DFT results

r2SCAN with hybrid band edges gives amorphous Mg0.9Hf0.1O1.1 on Ge (remark: a learned potential made the glass; this method failed its lab check) an electron barrier of 2.441 eV and a hole barrier of 2.795 eV.

r2SCAN with HSE06 band edges predicts that an YRh2/GaAs (001) stack (remark: this method failed its lab check) has an electron barrier of 0.36 eV and a hole barrier of 0.87 eV.

r2SCAN+rVV10 with HSE06 band edges predicts that P63/mmc Sr(0001) on I4/mmm Sr4As2O(101) (remark: this method failed a lab check: a barrier's change between two metals on one substrate) has an electron barrier of 0.01 eV and a hole barrier of 1.74 eV.

r2SCAN+rVV10 with HSE06 band edges predicts that CuAu3 (100) [Pm-3m] on top of K3Sb (10-11) [P63/mmc] (remark: this method failed a lab check: a barrier's change between two metals on one substrate) has an electron barrier of -0.19 eV and a hole barrier of 1.06 eV.

r2SCAN+rVV10 with HSE06 band edges predicts that monolayer ZrS2 on Cu(111) (remark: this method failed a lab check: a barrier's change between two contacts, against spectra) has an electron barrier of 0.32 eV and a hole barrier of 1.666 eV.

r2SCAN with HSE06 band edges gives an Au5Sn/ZnO (10-10) stack (remark: this method failed its lab check) an electron barrier of 0.00 eV and a hole barrier of 2.50 eV.

r2SCAN+rVV10 with HSE06 band edges gives Bi2Ru2O7 (110) [Fd-3m] on top of GeTe (11-20) [R3m] (remark: this method failed a lab check: a barrier's change between two metals on one substrate) an electron barrier of 0.773 eV.

r2SCAN with HSE06 band edges gives a Zn/Cd2SeTe (001) stack (remark: this method failed a lab check: a barrier's change between two contacts on one III–V crystal; this method failed a lab check: a barrier's change between two nitrides or other such compounds on Si or Ge) an electron barrier of -0.0298 eV and a hole barrier of 1.13 eV.

r2SCAN+rVV10 with HSE06 band edges gives Au (111) [Fm-3m] on top of Mg3P2O8 (011) [P21/c] (remark: this method failed a lab check: a barrier's change between two metals on one substrate) an electron barrier of 3.58 eV and a hole barrier of 3.66 eV.

r2SCAN with HSE06 band edges predicts that a PtSn4/ZnO (0001) stack (remark: this method failed its lab check) has an electron barrier of -0.26 eV and a hole barrier of 2.76 eV.

r2SCAN with HSE06 band edges predicts that a HfSi/Si (001) stack has an electron barrier of 0.419 eV and a hole barrier of 0.700 eV. As measured, HfSi on Si has a Schottky barrier for electrons of 0.53 eV (n-type, highest reported value).

r2SCAN with HSE06 band edges predicts that In on GaAs(110) (remark: this method failed a lab check: a barrier's change between two contacts on one III–V crystal; this method failed a lab check: a barrier's change between two nitrides or other such compounds on Si or Ge) has an electron barrier of 0.89 eV and a hole barrier of 0.33 eV. As measured, In on GaAs has a Schottky barrier for electrons of 0.82 eV (300 K) and a Schottky barrier for holes of 0.55 eV (single crystal, (110) face, in situ cleaved, p-type, UPS).

r2SCAN+rVV10 with HSE06 band edges predicts that NiS (02-21) [R3m] on top of SiC2N4 (110) [Pn-3m] (remark: this method failed a lab check: a barrier's change between two metals on one substrate) has an electron barrier of 3.75 eV and a hole barrier of 1.81 eV.

r2SCAN+rVV10 with HSE06 band edges predicts that the Pd (111)/PbWO4 (001) (scheelite structure) interface has an electron barrier of 2.15 eV.

r2SCAN with HSE06 band edges gives an YZn3/InAlAs2 (110) stack (remark: this method failed its lab check) an electron barrier of 0.39 eV and a hole barrier of 0.97 eV.

r2SCAN+rVV10 with HSE06 band edges predicts that CuAl (11-2) [C2/m] on top of Ba2ZnN2 (110) [I4/mmm] (remark: this method failed a lab check: a barrier's change between two metals on one substrate) has an electron barrier of 0.0322 eV and a hole barrier of 1.15 eV.

r2SCAN+rVV10 with HSE06 band edges predicts that the Ru (0001)/ThO2 (111) (fluorite structure) interface has an electron barrier of 2.38 eV.

r2SCAN with HSE06 band edges gives an Au/CdSe (000-1) stack (remark: this method failed a lab check: a barrier's change between two contacts on one III–V crystal; this method failed a lab check: a barrier's change between two nitrides or other such compounds on Si or Ge) an electron barrier of 0.0393 eV and a hole barrier of 1.38 eV. In the lab, Au on CdSe shows a Schottky barrier for electrons of 0.49 eV (vacuum-cleaved, photoresponse).

r2SCAN with HSE06 band edges predicts that a NbSi2/In2AsP (001) stack (remark: this method failed a lab check: a barrier's change between two contacts on one III–V crystal; this method failed a lab check: a barrier's change between two nitrides or other such compounds on Si or Ge) has an electron barrier of 0.14 eV and a hole barrier of 0.61 eV.

r²SCAN predicts that B_Si at the A-type CoSi2/Si(111) interface (2D concentration of 1.95×10¹⁴ atoms per cm²) (remark: another sort of site lies lower; a nearly equal site gives another shift; the Fermi level reaches a band edge; a lone dopant may differ; an idealized interface; this method failed its lab check) has an electron barrier of 0.76 eV and a hole barrier of 0.01 eV.

r2SCAN with HSE06 band edges gives a CoSi/GaSb (110) stack (remark: this method failed a lab check: a barrier's change between two contacts on one III–V crystal; this method failed a lab check: a barrier's change between two nitrides or other such compounds on Si or Ge) an electron barrier of 0.251 eV and a hole barrier of 0.286 eV.

r2SCAN+rVV10 with HSE06 band edges predicts that Fm-3m Cu(111) on P63mc CdSe(0001)A, fit 2 (remark: this method failed a lab check: a barrier's change between two metals on one substrate) has an electron barrier of 0.0800 eV and a hole barrier of 1.38 eV. In experiments on Cu on CdSe, the Schottky barrier for electrons is 0.33 eV (300 K, n-type, highest reported value).

r2SCAN+rVV10 with HSE06 band edges predicts that Fm-3m TbAs(100) on Pmc21 ScAlN2(110) [wurtzite (10-10)] (remark: this method failed a lab check: a barrier's change between two metals on one substrate; 4f levels left out) has an electron barrier of 2.05 eV and a hole barrier of 2.16 eV.

r2SCAN with HSE06 band edges predicts that a Ta3Sn/AlN (10-10) stack (remark: this method failed its lab check) has an electron barrier of 2.60 eV and a hole barrier of 3.01 eV.